DFT results

formula & symmetry & case & functional & binding energy of a single interstitial H atom [eV] & relaxation volume of one H interstitial [Å³] & ΔM$_{tot}$ of the cell on adding one H atom [Bohr magnetons] \\
\hline
Ir$_8$Zn$_4$GaSi$_3$ & P1 & H$_{\mathrm{i}}$ center & DFT (r2SCAN) & -1.03 & 4.1 & 0.00 \\